Simulation summary

Be2Br3Cl [Cm] by PET-OMat-S+D3(BJ) (machine-learned potential) -> unit cell volume 304.8 Å³, number of atoms in the cell 12
monoclinic AgHgAlTe$_3$ [Cm] by PBEsol -> unit cell volume 377.0 Å³, number of formula units Z 2
Li3MgBi2 [I-42d] by r²SCAN -> unit cell volume 606.0 Å³, number of atoms in the cell 24
cubic strontium indate [Fd-3m] by r²SCAN -> unit cell volume (Z = 8) 849.5 Å³
tetragonal Pt$_2$CuAl [I4/mmm] by r²SCAN -> unit cell volume (Z = 2) 110.1 Å³
cubic Be$_4$TiV [F-43m] by PBEsol -> unit cell volume (24 atoms) 247.1 Å³
tetragonal Fe$_5$Ir$_4$ [I4/mmm] by PBEsol (remark: not the ground state) -> unit cell volume (18 atoms) 219.7 Å³
RbTaI6 [C2/m] by r2SCAN+D3(BJ) -> unit cell volume 680.1 Å³, number of atoms in the cell 16
PtCu2Al4 [Cmmm] by r2SCAN+SOC -> unit cell volume (14 atoms) 203.4 Å³
monoclinic TaNb$_2$Se$_6$H$_3$ [Cm] by HSE06+D3 -> unit cell volume (Z = 2) 400.0 Å³
BaCaSn2O6 [P4/mmm] by r²SCAN -> unit cell volume 135.7 Å³, number of atoms in the cell 10
trigonal GeSn$_6$C [P3m1] by GFN1-xTB (tight binding) -> unit cell volume 212.8 Å³, number of formula units Z 1
tetragonal LuCr$_2$Si$_2$ [I4/mmm] by r²SCAN -> unit cell volume 162.5 Å³, number of formula units Z 2
tetragonal Cd$_5$Se$_2$Te$_3$ [I-4m2] by r²SCAN -> unit cell volume 652.5 Å³, number of atoms in the cell 20
α-GeTe [R3m] by rSCAN -> unit cell volume (hexagonal axes) 167.3 Å³, number of atoms in the cell 6, volume per atom 27.89 Å³
monoclinic La$_5$Ga$_2$ [C2/c] by PBEsol -> unit cell volume 808.0 Å³, number of formula units Z 4
monoclinic Sn$_5$GeSi$_2$C$_2$ [Cm] by LDA -> unit cell volume (20 atoms) 424.0 Å³
tetragonal GeNbS [P4/nmm] by r2SCAN+rVV10 -> unit cell volume (Z = 2) 97.32 Å³
orthorhombic CuAuSn$_8$ [C222] by SevenNet-0 (machine-learned potential) -> unit cell volume (20 atoms) 509.1 Å³, volume per atom 25.45 Å³
rhombohedral YAuO$_2$ [R-3m] by LAK -> unit cell volume (hexagonal axes, Z = 3) 205.2 Å³, volume per atom 17.10 Å³
BiIn3Te4 [I4/mmm] by r2SCAN+rVV10 -> unit cell volume (Z = 2) 495.4 Å³
Nb7Ge [Cmcm] by r²SCAN -> unit cell volume (32 atoms) 573.1 Å³
monoclinic HfZrN$_2$ [C2/m] by PBEsol -> unit cell volume 185.1 Å³, number of formula units Z 4
molybdenum by PBE -> unit cell volume (2 atoms) 31.58 Å³